Computed values

- MgCdHgS3 (space group P3m1): DFT (PBEsol) directionally averaged hole effective mass (harmonic mean) 0.254 m₀, Voigt–Reuss–Hill shear modulus 16.94 GPa, E_Hill 46.42 GPa, C11 89.37 GPa, C12 49.27 GPa
- barium zirconium tungsten nitride (BaZrWN4) (space group I-4): DFT (r2SCAN) formation enthalpy -1.12 eV atom⁻¹
- manganese chromium oxide (MnCrO4) (space group P2_1/c): hybrid DFT (HSE06) maximum magnetic moment on an individual atom 2.62 μB, magnetization 1.06 T, energetic preference for ferromagnetism over the lowest-lying alternative ordering 4 meV per magnetic atom; vs lab value: Mn0.5Cr0.5O2 (alloy, orthorhombically distorted rutile, CaCl2 type, Pnnm): saturation moment per atom = 0.107 μB
- TaWMo2 intermetallic (space group Fm-3m): DFT (PBEsol) lowest Γ-point phonon frequency excluding acoustic modes (imaginary reported as negative) 166.4 1/cm, electronic mean free path ℓ at 300 K 17.75 nm